First-principles data

CeAgCd (P63/mmc, no. 194) | DFT-r2SCAN | total magnetic moment 0.00 μB per formula unit
Ba5Cr2Al3Sn (P-6m2, no. 187) | DFT-PBE | total magnetic moment 0.00 μB per formula unit
CoRhSe3 (Pna21, no. 33) | DFT-r2SCAN | total magnetic moment 0.00 μB per formula unit
NiCoIn (P63/mmc, no. 194) | DFT-PBE (remark: another spin order may be lower) | total magnetic moment 0.95 μB per formula unit
HgSO4 (Pmn21) | r²SCAN+rVV10 | total magnetic moment 0.00 μB per formula unit
O3-NaCoO2 (R-3m, no. 166) | r²SCAN+rVV10 | total magnetic moment 0.00 μB per formula unit
cubic perovskite SrNbO3 | DFT-HSE06 | total magnetic moment 0.00 μB per formula unit
PbSe (Pm-3m) | r²SCAN+rVV10 | total magnetic moment 0.00 μB per formula unit
Zr2Ni3Si4 (Cmce, no. 64) | DFT-r2SCAN | total magnetic moment 0.00 μB per formula unit
NaLaTe2 (P-421m, no. 113) | DFT-r2SCAN | total magnetic moment 0.00 μB per formula unit
V2W (P-3m1, no. 164) | DFT-r2SCAN | total magnetic moment 0.37 μB per formula unit
Mg2IrGa3 (P63/mmc, no. 194) | DFT-r2SCAN | total magnetic moment 0.00 μB per formula unit
MnPtO3 (R-3, no. 148) | DFT-r2SCAN | total magnetic moment 0.00 μB per formula unit
TiNbI8 (C2, no. 5) | DFT-HSE06 (remark: another spin order may be lower) | total magnetic moment 1.0 μB per formula unit
Ni2RuSi6 (P-3m1, no. 164) | DFT-r2SCAN | total magnetic moment 0.00 μB per formula unit
CuSnO2 (I4mm, no. 107) | LAK (remark: doubtful; another spin order may be lower) | total magnetic moment 1.00 μB per formula unit
W3Pt2C2 (P63/mmc, no. 194) | DFT-r2SCAN | total magnetic moment 0.00 μB per formula unit
Li3Fe3PdO8 (R-3m, no. 166) | LDA+U (remark: another spin order may be lower) | total magnetic moment 15.0 μB per formula unit
NbMoCo10 (R-3, no. 148) | DFT-PBEsol (remark: doubtful; another spin order may be lower) | total magnetic moment 10.98 μB per formula unit
FeSn2 (I4/mcm, no. 140) | DFT-HSE06 (remark: not the ground state) | total magnetic moment 2.49 μB per formula unit
Fe3Zn (P63/mmc, no. 194) | DFT-PBEsol | total magnetic moment 5.51 μB per formula unit
La2Pd2Cu15 (C2/m, no. 12) | DFT-r2SCAN | total magnetic moment 0.00 μB per formula unit
LaSe2 (P21/c) | HSE06+D3 | total magnetic moment 0.00 μB per formula unit
BaY7Mo8F48 (R-3, no. 148) | r²SCAN+U (remark: the magnetic order is undecided) | total magnetic moment 11.00 μB per formula unit
stannite-type Cu2MnGeTe4 | r²SCAN+rVV10 | total magnetic moment 0.00 μB per formula unit
TlV2O5 (Pmmn, no. 59) | DFT-r2SCAN | total magnetic moment 0.00 μB per formula unit
MnZn12 (Im-3, no. 204) | MVS (remark: another spin order may be lower) | total magnetic moment 3.32 μB per formula unit
Ce2Au2O2TeS (Imma) | SOGGA (remark: another spin order may be lower) | total magnetic moment 0.72 μB per formula unit
EuZn2GaSi (I4mm, no. 107) | DFT-r2SCAN (remark: another spin order may be lower) | total magnetic moment 6.88 μB per formula unit
Sn5Ta4O15 (P-3m1, no. 164) | DFT-r2SCAN | total magnetic moment 0.00 μB per formula unit
SnMo6S8 (P2/m, no. 10) | DFT-r2SCAN (remark: the magnetic order is undecided) | total magnetic moment 0.08 μB per formula unit
Mg5Ir3O12 (P-62m, no. 189) | DFT-r2SCAN (remark: the magnetic order is undecided) | total magnetic moment 1.71 μB per formula unit